Simulation summary

With r²SCAN, we obtain for Rb2PdF6 in Fm-3m a rubidium phonon band centre of 77 cm⁻¹, a palladium phonon band centre of 273 cm⁻¹ and a fluorine phonon band centre of 296 cm⁻¹.

With r²SCAN, we obtain for ZnAgTlF6 in P-31c a thallium phonon band centre of 109 cm⁻¹, a silver phonon band centre of 83 cm⁻¹, a zinc phonon band centre of 183 cm⁻¹ and a fluorine phonon band centre of 259 cm⁻¹.

With r²SCAN+U, we obtain for MnSr2AsO6 in I4/m a strontium phonon band centre of 144 cm⁻¹, a manganese phonon band centre of 273 cm⁻¹, an arsenic phonon band centre of 293 cm⁻¹ and an oxygen phonon band centre of 405 cm⁻¹.

Calculations on C3H3F3NNaO3S in Pnma with r²SCAN+rVV10 yield a fluorine phonon band centre of 367 cm⁻¹.

With r²SCAN+U, we obtain for Ca3Mo2O7 in Cc a calcium phonon band centre of 216 cm⁻¹, a molybdenum phonon band centre of 247 cm⁻¹ and an oxygen phonon band centre of 407 cm⁻¹.

Calculations on ZrOSe in P2_13 with r²SCAN yield a zirconium phonon band centre of 193 cm⁻¹, an oxygen phonon band centre of 409 cm⁻¹ and a selenium phonon band centre of 168 cm⁻¹.

With r²SCAN, we obtain for Mo2Cs3O6F3 in P6_3/mmc a cesium phonon band centre of 61 cm⁻¹, a molybdenum phonon band centre of 280 cm⁻¹, an oxygen phonon band centre of 427 cm⁻¹ and a fluorine phonon band centre of 290 cm⁻¹.

Calculations on ZrSc4N4 in I4/m with r²SCAN yield a scandium phonon band centre of 275 cm⁻¹, a zirconium phonon band centre of 187 cm⁻¹ and a nitrogen phonon band centre of 463 cm⁻¹.

Calculations on ZnY2S4 thiospinel with r²SCAN yield an yttrium phonon band centre of 151 cm⁻¹, a zinc phonon band centre of 127 cm⁻¹ and a sulfur phonon band centre of 232 cm⁻¹.

With r²SCAN+rVV10, we obtain for AlAgP2Se6 in C2 a silver phonon band centre of 55 cm⁻¹, an aluminum phonon band centre of 248 cm⁻¹, a phosphorus phonon band centre of 372 cm⁻¹ and a selenium phonon band centre of 141 cm⁻¹.

Calculations on ErCrO4 in I41/a with r²SCAN+U yield an erbium phonon band centre of 128 cm⁻¹, a chromium phonon band centre of 381 cm⁻¹ and an oxygen phonon band centre of 445 cm⁻¹.

Calculations on InAsO4 in I41/amd with r²SCAN yield an indium phonon band centre of 160 cm⁻¹, an arsenic phonon band centre of 334 cm⁻¹ and an oxygen phonon band centre of 459 cm⁻¹.

With r²SCAN+U, we obtain for Mg2CoF6 in R3 a magnesium phonon band centre of 347 cm⁻¹, a cobalt phonon band centre of 218 cm⁻¹ and a fluorine phonon band centre of 305 cm⁻¹.

Calculations on Cs3SbS4 in Pnma with r²SCAN+rVV10 yield a cesium phonon band centre of 56 cm⁻¹, an antimony phonon band centre of 162 cm⁻¹ and a sulfur phonon band centre of 196 cm⁻¹.

With r²SCAN+U, we obtain for NiAs2O6 in P-31m a nickel phonon band centre of 195 cm⁻¹, an arsenic phonon band centre of 325 cm⁻¹ and an oxygen phonon band centre of 534 cm⁻¹.

Calculations on Ba3Ge6O9N4 in P3 with r²SCAN yield a barium phonon band centre of 89 cm⁻¹, a germanium phonon band centre of 293 cm⁻¹, an oxygen phonon band centre of 425 cm⁻¹ and a nitrogen phonon band centre of 610 cm⁻¹.